crystal; space group; system; method; result
Y5Ru19P12; P-62m; -; r2SCAN; total magnetic moment per atom 0.00 μB/atom
Ca-Ir-In-Ga compound CaIrIn2Ga2; Pmma; (100) slab, top layer Ga, then In and, on the other side, top layer In, then CaIrGa; r2SCAN; "surface energy averaged over both terminations 1.30 J/m²; mean tensile surface stress averaged over in-plane directions 0.0 N/m"